{"formula": "Tl2SrSe2", "sg": "R-3m, no. 166", "xc": "r2SCAN with spin–orbit coupling", "r2SCAN gap with the coupling [eV]": 1.43}
{"formula": "C24H12I4N2", "sg": "P-1, no. 2", "xc": "r2SCAN with spin–orbit coupling", "r2SCAN gap with the coupling [eV]": 1.28}
{"formula": "WMoSeS3", "sg": "P3m1, no. 156", "xc": "r2SCAN with spin–orbit coupling", "r2SCAN gap with the coupling [eV]": 0.76}
{"formula": "NaPdPaTe3", "sg": "Cmcm", "xc": "r2SCAN with spin–orbit coupling", "r2SCAN gap with the coupling [eV]": 0.25}
{"formula": "Li6BeZrF12", "sg": "I41/amd", "xc": "r2SCAN with spin–orbit coupling", "r2SCAN gap with the coupling [eV]": 7.14}
{"formula": "HfRuTe", "sg": "F-43m, no. 216", "xc": "r2SCAN with spin–orbit coupling", "r2SCAN gap with the coupling [eV]": 0.48}